r2SCAN run on Ta3Te4 in C2/m, (001) surface, ending in Te over Ta finished: work function φ = 4.64 eV